Simulation summary

Task: estimate the r2SCAN meta-GGA result for Zn3V4Nb2N3 [C2/c, #15].
Answer: energy above the convex hull 49 meV/atom, atomization energy per atom 4.99 eV/atom, DOS at the Fermi level 0.49 per eV per atom, band value of the electronic specific heat coefficient 13.8 mJ/(mol K²) and calculated density 7.31 g/cc

In the lab, Cr3Se4 (C2/m) shows a density of 5.818 g/cm³ (monoclinic, NiAs-related, X-ray density, X-ray diffraction).
Task: estimate the r2SCAN meta-GGA result for monoclinic Cr3Se4 [C2/m, #12].
Answer: energy above the convex hull 0.0 meV/atom, atomization energy per atom 3.77 eV/atom, DOS at the Fermi level 0.27 per eV per atom, band value of the electronic specific heat coefficient 4.41 mJ/(mol K²) and calculated density 5.59 g/cc